Computed values

Compound & Space group & Case & Theory & Remark & Result \\
\hline
RuPdAs6 & C2/m & - & r2SCAN & - & per-atom electron population of the occupied As(4p) states 3.3; As 4p-band center vs. E$_F$ (occupied states) -3.76 eV \\
Ba3SrAg4Se6 & Cm & - & PET-OMAD-S (machine-learned potential) & - & mean atomic volume 26.7 Å^3/atom \\
cubic CrPt$_{12}$ & #204 & - & PBEsol & not the ground state; doubtful & magnetic moment per atom 0.07 Bohr magnetons per atom \\
monoclinic K$_2$Y$_4$Cu$_4$Se$_9$ & #12 & - & r2SCAN & - & average on-site harmonic force constant for potassium 30 N/m; average on-site harmonic force constant for yttrium 115 N/m; average on-site harmonic force constant for copper 49 N/m; average on-site harmonic force constant for selenium 104 N/m \\
monoclinic GdCrI$_6$ & #5 & - & r²SCAN+U+rVV10 shifted to the HSE06 gap & - & n(589 nm) nearly ⊥ ab 2.73; refractive index for 589 nm light polarised at an angle of 5° to the a-axis 2.84; n (E ∥ b, λ = 589 nm) 2.92 \\
tetragonal RbNaS & #129 & sulfur interstitial (S$_\text{i}$) & r²SCAN+rVV10 with HSE06 band edges & - & ε(+2/+1) − E$_v$ 0.02 eV; E$_c$ − ε(+2/+1) 3.45 eV; ε(+1/0) − E$_v$ 0.25 eV; donor ionization energy (+1/0) 3.21 eV; ε(0/-2) − E$_v$ 3.33 eV; E$_c$ − ε(0/-2) 0.13 eV \\
rhombohedral MgHPO$_3$·6H$_2$O & #146 & - & HSE06 & - & computed smallest valence-to-conduction band separation at the same k-point 7.64 eV; computed SOC-corrected band gap 7.55 eV \\
tetragonal Y$_2$MgHfN & #123 & - & r2SCAN & - & CIELAB lightness 73; colour parameter a* 2; b* -2; CIELAB chroma C* 3 \\
monoclinic CaTcO$_4$Br & #12 & - & HSE06 & - & computed smallest valence-to-conduction band separation at the same k-point 2.83 eV; computed SOC-corrected band gap 2.67 eV \\
KNaSrCaCl6 & R3 & - & rMS-RPBEl & - & CBM effective mass 0.47 mₑ \\
hexagonal KZnAs & #194 & negative charge carriers (e⁻) & r²SCAN + SOC & - & peak thermoelectric power factor per relaxation time at room temperature 2.9 ×10¹⁰ W/(m K² s); peak thermoelectric power factor per relaxation time at 900 K 41 ×10¹⁰ W/(m K² s) \\
YAlO3 & Pnma & Y on Al's site & r²SCAN with HSE06 band edges & further charges may be stable & PL FWHM (300 K, electron capture, initial charge +1) 0.78 eV \\
monoclinic TaW$_3$Si$_8$ & #12 & applied [001]–[010] shear of +2.4% & PBEsol & - & DOS near E$_F$ (about ±0.4 eV) 0.215 states/eV per atom; strain energy 4.586 meV/atom; τ 4.450 GPa \\
Ba2ScIrO6 & Fm-3m & - & r2SCAN & - & ω$_p$ 1.98 eV; r.m.s. Fermi speed 2.61 ×10⁵ m/s; ρλ 35.5 ×10⁻¹⁶ Ω m²; spin polarization of the current -100 % \\
orthorhombic NaZnSiO₃(OH) & P2₁2₁2₁, orthorhombic & electrons & HSE06 + SOC & - & Seebeck coefficient at room temperature and a carrier concentration of 1e+18 cm⁻³ -392 μV/K; Seebeck coefficient at room temperature and a carrier concentration of 1e+19 cm⁻³ -203 μV/K; Seebeck coefficient at room temperature and a carrier concentration of 1e+20 cm⁻³ -63 μV/K \\
monoclinic Ba$_2$SrCaTe$_4$ & #10 & - & r²SCAN+rVV10 & - & average Ba vibrational frequency ω$_{av}$ 84 cm⁻¹; average Sr vibrational frequency ω$_{av}$ 108 cm⁻¹; average Ca vibrational frequency ω$_{av}$ 140 cm⁻¹; average Te vibrational frequency ω$_{av}$ 87 cm⁻¹ \\